Computed values

Pt1 S1 Y2 (R-3m, No. 166)
functional: r2SCAN
zz component of the Y electric-field-gradient tensor in its principal axis system: -2.62 ×10²¹ V/m²
asymmetry parameter of the electric field gradient at Y: 0.00
zz component of the S electric-field-gradient tensor in its principal axis system: -0.53 ×10²¹ V/m²
asymmetry parameter of the electric field gradient at S: 0.00
S NQCC (absolute value): 0.897 MHz
highest-frequency S NQR line: 0.448 MHz

Ga1 S1 (R-3m, No. 166)
functional: r2SCAN+D3(BJ)
ΔHf: -0.82 eV atom⁻¹
experiment: Ga1 S1 (P63/mmc): formation enthalpy -194.1 kJ/mol (298 K)

Cu3 Se3 Ta1 Te1 (R3m, No. 160)
functional: r2SCAN
average electron effective mass: 1.10 m₀

ordered BaZnGe0.5Si0.5 (P-6m2, No. 187)
functional: r2SCAN
interband imaginary permittivity ε″ at 3 eV: 13
interband imaginary permittivity ε″ at 5 eV: 7.2

Au3 K1 Sn3 (Pmmn, No. 59)
functional: r2SCAN
real dielectric function ε1(633 nm): -10
ε2 at 633 nm: 23

H3 Np1 (P-3m1, No. 164)
functional: PBEsol
remark: doubtful: the result may have an error that comes from the set-up or the analysis
highest spin magnetic moment among all atomic sites: 2.737 μB

Al3 Co3 Li3 Nb2 V1 (Imm2, No. 44)
functional: LDA
mean atomic volume: 12.1 A^3/atom

B21 Cs1 Na8 O36 (I-4, No. 82), N replacing O, Wyckoff site 8g, x = 0.07, y = 0.2, z = 0.53
functional: r2SCAN with HSE06 band edges
zero-phonon line energy E_ZPL for capture of an electron by the defect with charge 0: 3.84 eV
Franck–Condon shift for electron capture at charge 0: 1.83 eV
mean phonon energy Eph for capture of an electron by the 0 charge state: 103 meV
classical CC-diagram barrier to nonradiative electron trapping by a defect of charge 0: 0.55 eV
vertical emission energy for radiative electron capture by the 0 state: 2.01 eV
300 K emission peak width (FWHM) for capture of a CBM electron by the 0 charge state: 1.04 eV